Simulation summary

Compound  Symmetry  System  Method  Result
Ba₃Ga₂O₆  I4/mmm, tetragonal  -  r2SCAN+SOC  intrinsic σ/τ along the a axis at 900 K 0.0023 ×10¹⁸ per Ω m s; σ_cc/τ at zero doping and T = 900 K 0.00027 ×10¹⁸ per Ω m s
Mg2HgZnTe4  Pmm2  -  N12  shear sound speed (polycrystalline) 1.694 km/s; elastic Debye temperature θ_D 177.4 K
NaAmO₂  I4₁/amd, tetragonal  -  DFT (r2SCAN)  average Bader volume of Na 8.5 Å³; average Bader volume of Am 18.4 Å³; average Bader volume of O 16.1 Å³
Tl2ZrGe3O9  P63/m  -  hybrid DFT (HSE06)  theoretical E_g^dir 4.41 eV; theoretical band gap with SOC 4.24 eV; mass per unit volume 5.98 g/cm3; formation energy with respect to competing phases -15 meV atom⁻¹
VFe2Zn  P4/mmm  -  DFT (r2SCAN)  largest sphere-integrated spin magnetic moment 2.41 Bohr magnetons
Pb₂WO₅  C2/m, monoclinic  -  DFT (r2SCAN)  electron DOS mass m_de 1.2 m_0; effective density of states at the conduction band edge at 300 K 3.2e+19 per cm³; energy separation between the two lowest conduction bands 0.55 eV; effective mass of holes 2.2 m_0; valence-band density-of-states effective mass 4.3 m_0; N_V (300 K) 2.3e+20 per cm³
As2S5  Fdd2  holes  HSE06+SOC  S (300 K, doping 1e+18 cm⁻³) 622 μV K⁻¹; S (300 K, doping 1e+19 cm⁻³) 424 μV K⁻¹; S (300 K, doping 1e+20 cm⁻³) 231 μV K⁻¹; S (300 K, doping 1e+21 cm⁻³) 80 μV K⁻¹
Y₄Ru₃Pd  P4/mmm, tetragonal  -  DFT (r2SCAN)  K_0 113 GPa